Calculated properties

Compound & Symmetry & Functional & Result \\
\hline
W2CoPt4Cu & P4/mmm & EAM (force field) & unit-cell volume (8 atoms) 116.7 Å³ \\
Li$_{2}$MgCdP$_{2}$ & P$\bar{4}$m2, No. 115 & r²SCAN & volume of the conventional unit cell 109.8 Å³; number of formula units Z 1 \\
Pd5Cu & P4/mmm & r²SCAN & cell volume V 86.57 Å³; number of atoms in the cell 6; volume per atom 14.43 Å³ \\
KCaF3 & Pm-3m & r²SCAN & volume of the unit cell 86.38 Å³; number of atoms in the cell 5 \\
K$_{2}$RbOBr & P4/mmm, No. 123 & MACE-MPA-0 (machine-learned potential) & cell volume (5 atoms) 155.8 Å³ \\
Y$_{4}$Rh$_{3}$Pt & P4/mmm, No. 123 & r²SCAN & unit cell volume 162.0 Å³; number of atoms in the cell 8; volume per atom 20.25 Å³ \\
AlW2C2 & Immm & PBEsol & cell volume 113.7 Å³; number of atoms in the cell 10 \\
SrCuSn & P6$_{3}$/mmc, No. 194 & r2SCAN+SOC & cell volume V 163.3 Å³; number of atoms in the cell 6 \\
BAl$_{3}$P$_{3}$As & P3m1, No. 156 & SevenNet-l3i5 (machine-learned potential) & cell volume 153.9 Å³; number of formula units Z 1 \\
Sr$_{2}$FeTiO$_{6}$ & P4/mbm, No. 127 & r²SCAN & unit cell volume 231.6 Å³; number of formula units Z 2; volume per atom 11.58 Å³ \\
GdFePd$_{6}$ & Fm$\bar{3}$m, No. 225 & r²SCAN & unit cell volume (Z = 4) 508.8 Å³; volume per atom 15.90 Å³ \\
ordered Hf$_{0.5}$Zr$_{0.5}$ & P$\bar{6}$m2, No. 187 & MS2 & cell volume V 44.68 Å³; number of atoms in the cell 2; volume per atom 22.34 Å³ \\
Y2AlN3 & P-3m1 & PET-OMat-S (machine-learned potential) & unit cell volume 75.68 Å³; number of atoms in the cell 6 \\
CaCdF4 & Cmmm & PBEsol & unit cell volume 185.4 Å³; number of formula units Z 2 \\
Zr3NbSe8 & P-6m2 & r2SCAN+D3(BJ) & volume of the conventional unit cell (Z = 1) 291.2 Å³ \\
ZrGeTe$_{3}$Se & P2$_{1}$/m, No. 11 & r2SCAN+rVV10 & conventional cell volume 362.2 Å³; number of atoms in the cell 12; volume per atom 30.18 Å³ \\